Calculated properties

1. IrHf (space group No. 51): r²SCAN cell volume (4 atoms) 69.64 Å³
2. BeTa2 (space group No. 140): PET-OMat-S (machine-learned potential) cell volume (12 atoms) 178.8 Å³
3. Sc2CSe (space group No. 194): mBEEF cell volume 132.2 Å³, number of formula units Z 2
4. zinc thioaluminate (space group No. 121): r²SCAN cell volume 289.8 Å³, number of atoms in the cell 14
5. PdZr2AsTe2 (space group R-3m): r²SCAN cell volume (hexagonal axes) 405.7 Å³, number of atoms in the cell 18
6. Hg2SSe (space group Cm): GGA-PBEsol cell volume 435.9 Å³, number of formula units Z 4
7. holmium antimonide (space group No. 225): r²SCAN+rVV10 cell volume 230.4 Å³, number of atoms in the cell 8
8. NiCo2Fe (space group No. 139): GGA-PBE cell volume 88.75 Å³, number of atoms in the cell 8, volume per atom 11.09 Å³
9. ordered Cd0.5Hg0.5Se (space group No. 115): GGA-PBE cell volume 120.8 Å³, number of atoms in the cell 4, volume per atom 30.21 Å³
10. Hf2CoNiSi2Ge2 (space group Pm): HSE cell volume (Z = 1) 117.3 Å³
11. IrAu5 (space group Cmmm): GGA-PBEsol cell volume (Z = 2) 197.5 Å³
12. UHfN2 (space group No. 123): HISS cell volume (4 atoms) 50.17 Å³
13. L12 TiPd3 (space group Pm-3m): r²SCAN cell volume 59.08 Å³, number of formula units Z 1
14. Al3NiCu2 (space group No. 123): optB88-vdW cell volume (Z = 1) 77.11 Å³, volume per atom 12.85 Å³
15. CuAt (space group No. 216): HSE cell volume (Z = 4) 250.9 Å³, volume per atom 31.37 Å³
16. MnSr4O5 (space group No. 166): r²SCAN+U cell volume (hexagonal axes) 945.6 Å³, number of atoms in the cell 60
17. MgHfO2 (space group P63/mmc): r²SCAN cell volume (8 atoms) 84.64 Å³, volume per atom 10.58 Å³
18. VInAs2I2 (space group No. 8): PBE+D3(BJ) cell volume (12 atoms) 331.2 Å³
19. CdScAlMg (space group No. 139): r²SCAN-L cell volume 319.9 Å³, number of formula units Z 4, volume per atom 19.99 Å³
20. Cu2Co2MoZr3 (space group No. 99): SevenNet-l3i5 (machine-learned potential) (remark: doubtful: it relaxed to a cell whose proportions differ from the given one's by over 8%) cell volume 127.5 Å³, number of atoms in the cell 8, volume per atom 15.94 Å³
21. Ta5W4 (space group P-3m1): HISS cell volume 152.1 Å³, number of atoms in the cell 9, volume per atom 16.90 Å³
22. B2 RuTi (space group Pm-3m): PET-OMat-S (machine-learned potential) cell volume (2 atoms) 29.24 Å³
23. FeSr2O3Br (space group No. 129): r²SCAN cell volume (Z = 2) 240.2 Å³
24. PtRh2Hf (space group No. 123): r²SCAN cell volume 61.20 Å³, number of atoms in the cell 4